First-principles data

r²SCAN run on O3-type CrNaS₂ [R3̄m], T = 300 K finished: κ-weighted median phonon group velocity for transport along the most conductive direction = 2.4 km/s, median lifetime of heat-carrying phonons along the direction of highest thermal conductivity = 5.4 ps